Computed values

formula; space group; functional; remark; result
InTaS2; P-6m2; DFT-PBE; -; cell volume V (4 atoms) 86.06 Å³
Sr2RhTaO6; I4/m; DFT-r2SCAN; -; "cell volume 250.2 Å³; number of atoms in the cell 20"
Sc3Se; I-4; DFT-r2SCAN; -; "volume of the unit cell 678.7 Å³; number of formula units Z 8"
HgMgSe2; R3m; RPBE; -; "cell volume V (hexagonal axes) 367.5 Å³; number of formula units Z 3"
SnNiFeTi; F-43m; DFT-r2SCAN; -; unit cell volume (Z = 4) 227.4 Å³
BiGaInAg; F-43m; DFT-r2SCAN; -; volume of the conventional unit cell (Z = 4) 382.2 Å³
BiSbTe3; R3m; PET-OMAD-S+D3(BJ) (machine-learned potential); -; "unit-cell volume (hexagonal axes) 458.3 Å³; number of atoms in the cell 15; volume per atom 30.55 Å³"
Y3CdN; Imma; DFT-r2SCAN; -; cell volume V (Z = 4) 446.2 Å³
WHfN2; P-6; PET-OMat-S (machine-learned potential); -; "volume of the conventional unit cell (Z = 3) 140.3 Å³; volume per atom 11.69 Å³"
Ga2Sr3P4; C2/c; r2SCAN+U; -; conventional cell volume (Z = 4) 898.6 Å³
orthorhombic FeS2; -; DFT-r2SCAN; -; "cell volume V 80.84 Å³; number of atoms in the cell 6; volume per atom 13.47 Å³"
Pb2Ge3C; Imm2; MS-PBEl; -; "volume of the unit cell 287.6 Å³; number of atoms in the cell 12"
Cu2O3; Pn-3m; PET-OMat-S (machine-learned potential); -; volume of the conventional unit cell (Z = 2) 103.5 Å³
HgPtBa; P4/nmm; DFT-r2SCAN; -; "cell volume V 166.2 Å³; number of formula units Z 2"
GaRhTiMg; F-43m; DFT (LDA); -; "unit cell volume 228.0 Å³; number of formula units Z 4; volume per atom 14.25 Å³"
Sb; Pm-3m; DFT-PBEsol; -; unit cell volume (1 atom) 28.87 Å³
MnCo; Pm-3m; HSE12; doubtful; unit cell volume (Z = 1) 29.05 Å³
AuBa; Pnma; DFT-PBE; -; "unit cell volume 273.6 Å³; number of formula units Z 4; volume per atom 34.20 Å³"
Co3IrSi4; Pm; DFT (LDA); -; unit-cell volume (Z = 1) 94.07 Å³
Ni3Ag3Sn2; Pm; PET-OMat-S (machine-learned potential); -; "cell volume V 129.7 Å³; number of formula units Z 1"
Zn2Li2Na2SeS3; Cm; DFT-PBEsol; -; "unit cell volume 370.6 Å³; number of formula units Z 2"
Al4PN3; P-43m; optB86b-vdW; -; unit-cell volume (Z = 1) 101.8 Å³
Zn2In2Ca; Fmmm; DFT-PBEsol; -; "unit cell volume 437.2 Å³; number of formula units Z 4"
Ca4K2RbCsP4; I4mm; SevenNet-l3i5 (machine-learned potential); -; "unit cell volume 793.0 Å³; number of formula units Z 2"
Mo2NbW6Ta3; Immm; PET-OMat-S (machine-learned potential); -; "volume of the unit cell 400.4 Å³; number of formula units Z 2"
C15 Ir2Nd; -; DFT-PBEsol; -; "volume of the unit cell 427.0 Å³; number of atoms in the cell 24"
PdCo2GeSi2; P4/mmm; MS-PBEl; -; "unit cell volume 73.17 Å³; number of atoms in the cell 6; volume per atom 12.20 Å³"
1T-NbSe2; P-3m1; vdW-DF-cx; -; "unit-cell volume 63.15 Å³; number of formula units Z 1; volume per atom 21.05 Å³"
orthorhombic PdSe2; Pbca; vdW-DF2; -; cell volume V (12 atoms) 310.4 Å³
Ni3PdGeSi3; Pm; DFT-PBE; -; "unit-cell volume 107.5 Å³; number of atoms in the cell 8"
ZnPtBa; Pnma; r2SCAN+rVV10; -; "volume of the conventional unit cell 281.6 Å³; number of atoms in the cell 12"
PtRbO6Br; P312; SevenNet-0 (machine-learned potential); -; "volume of the conventional unit cell 148.6 Å³; number of formula units Z 1"